At the PBEsol level, La2CoNiSe6 in R-3, #148 shows a cell volume (hexagonal axes) of 615.3 Å³ and a number of formula units Z of 3.
At the r²SCAN+D3(BJ) level, Au2P2Se3O in Cm, #8 shows a cell volume (16 atoms) of 348.3 Å³.
At the r²SCAN+rVV10 level, FeIn2Te3Se in P1, #1 shows a cell volume (Z = 1) of 222.7 Å³.
According to optB86b-vdW, ThTc2Si2 in I4/mmm, #139 has a cell volume of 177.0 Å³ and a number of atoms in the cell of 10.
According to mBEEF, MoAs2 in C2/m, #12 has a cell volume of 196.9 Å³, a number of atoms in the cell of 12 and a volume per atom of 16.41 Å³.
At the PBEsol level, Sr2AuAs in R3m, #160 shows a cell volume (hexagonal axes, 12 atoms) of 380.1 Å³.
According to PBE, Hf2Ti3SiCN3 in Imm2 has a cell volume (20 atoms) of 260.1 Å³.
At the r2SCAN level, Mn4FeGeB2 in I4/mcm, #140 shows a cell volume of 341.4 Å³, a number of atoms in the cell of 32 and a volume per atom of 10.67 Å³.
At the PET-MAD-S 1.6 (machine-learned potential) level, Au2InSb in P2_1/m, #11 shows a cell volume (8 atoms) of 178.1 Å³.
According to GFN1-xTB (tight binding), CoNi3Si8 in Cmmm, #65 has a cell volume (24 atoms) of 349.0 Å³.
According to HSE06, Ga3AlNAs3 in Pmm2, #25 has a cell volume (Z = 1) of 153.4 Å³.
At the r2SCAN level, Ta5Cr2 in R-3m, #166 shows a cell volume (hexagonal axes) of 339.5 Å³ and a number of formula units Z of 3.
According to PBE+U, Sr4LaV5O15 in C2/m has a cell volume (Z = 2) of 605.0 Å³ and a volume per atom of 12.10 Å³.
At the PBEsol level, B2 PdCu shows a cell volume (Z = 1) of 25.96 Å³.
At the r2SCAN level, MnCo7 in Fm-3m, #225 shows a cell volume of 357.1 Å³ and a number of formula units Z of 4.
According to r2SCAN, AcMnTeO6 in P-31m, #162 (remark: not the ground state) has a cell volume (Z = 2) of 259.9 Å³.
At the HSE06 level, CsLuO2 in R-3m, #166 shows a cell volume (hexagonal axes) of 212.9 Å³ and a number of atoms in the cell of 12.
According to PET-OMAD-S (machine-learned potential), NaHg2 in Fd-3m, #227 has a cell volume of 601.4 Å³ and a number of atoms in the cell of 24.
At the GFN1-xTB (tight binding) level, tsumoite (BiTe) shows a cell volume of 371.1 Å³ and a number of atoms in the cell of 12.
According to rSCAN, CdGa2O4 in P-42m, #111 has a cell volume of 98.92 Å³, a number of atoms in the cell of 7 and a volume per atom of 14.13 Å³.
At the r2SCAN level, CuTcO4 in P-43m, #215 shows a cell volume (Z = 1) of 76.98 Å³.
At the r²SCAN+U level, AgMg3Fe2O4(BO3)2 in Pbam, #55 shows a cell volume (36 atoms) of 358.2 Å³.
At the r2SCAN level, KFe2Te2 in Cmmm, #65 shows a cell volume (Z = 4) of 527.2 Å³ and a volume per atom of 26.36 Å³.
At the HSE06 level, Al2MoO6 in P-31m, #162 shows a cell volume (9 atoms) of 82.82 Å³ and a volume per atom of 9.202 Å³.
At the rev-vdW-DF2 level, Fe2SeTe in P4mm, #99 shows a cell volume of 77.51 Å³ and a number of formula units Z of 1.
At the PBEsol level, AgHg2GaTe4 in I-42m, #121 shows a cell volume of 513.6 Å³ and a number of atoms in the cell of 16.
According to r²SCAN+U, BaDy2NiO5 in Pnma, #62 has a cell volume of 489.6 Å³, a number of atoms in the cell of 36 and a volume per atom of 13.60 Å³.
According to Stillinger-Weber (force field), ordered ZnS0.6Se0.4 in R3m, #160 has a cell volume (hexagonal axes) of 632.8 Å³ and a number of atoms in the cell of 30.
At the Stillinger-Weber (force field) level, CdZn2SSe2 in Cm, #8 shows a cell volume (12 atoms) of 280.3 Å³ and a volume per atom of 23.36 Å³.
At the PET-OMat-S (machine-learned potential) level, Tl2InScF6 in Fm-3m shows a cell volume (40 atoms) of 795.8 Å³ and a volume per atom of 19.90 Å³.
At the rev-vdW-DF2 level, Rb2O in P42/mnm shows a cell volume (Z = 2) of 182.2 Å³.
At the r2SCAN level, NaCaSb in F-43m shows a cell volume (12 atoms) of 398.9 Å³.